DFT results

FeCoPtNi in No. 47; PBE; unit cell volume (4 atoms): 49.85 Å³
KNaNb2O6 (KNN) in No. 8; r2SCAN; volume of the unit cell: 254.2 Å³; number of atoms in the cell: 20
Al4Co in No. 2; PBE; volume of the conventional unit cell (Z = 1): 72.75 Å³; volume per atom: 14.55 Å³
Sc2S in No. 164; PET-MAD-S 1.6 (machine-learned potential); unit cell volume (3 atoms): 62.40 Å³
Ni2SbP in Pbcm; r2SCAN+rVV10; cell volume: 232.5 Å³; number of atoms in the cell: 16
ordered Ga0.75Al0.25Sb in No. 6; HISS; conventional cell volume: 228.0 Å³; number of atoms in the cell: 8
Rb2LiCdF6 in No. 225; PBEsol; unit cell volume: 592.7 Å³; number of formula units Z: 4
MoZn3 in P4/mmm; SevenNet-0 (machine-learned potential); unit cell volume (4 atoms): 57.84 Å³
B-tantala in No. 15; HSE06; unit cell volume: 336.5 Å³; number of formula units Z: 4
Pt6GeSi2 in P-6; optB88-vdW; cell volume: 138.3 Å³; number of atoms in the cell: 9; volume per atom: 15.37 Å³
CdAs2 (cadmium diarsenide) in No. 98; HSE06; volume of the conventional unit cell: 306.4 Å³; number of formula units Z: 4; volume per atom: 25.53 Å³
RaAl2Br6 in No. 146; rev-vdW-DF2; cell volume (hexagonal axes): 984.0 Å³; number of formula units Z: 3
Au2Pb in No. 227; PET-OMAD-S (machine-learned potential); unit cell volume (24 atoms): 501.9 Å³
Lu2Ni2GaGe3 in No. 71; r2SCAN; volume of the conventional unit cell: 536.3 Å³; number of formula units Z: 4
TaWC2 in No. 194; r2SCAN; cell volume: 85.44 Å³; number of formula units Z: 2
Fe3Co6Ni4Pd2 in Cm; EAM (force field); unit-cell volume: 352.3 Å³; number of atoms in the cell: 30